Simulation summary

Task: estimate the r2SCAN+rVV10 result for K3La2SmS6 [C2/m, No. 12].
Answer: energy separation between the two highest valence bands 0.00 eV

Q: What does r2SCAN+rVV10 give for diboron tetrafluoride [P2_1/c, No. 14]?
A: The energy separation between the two highest valence bands is 0.00 eV.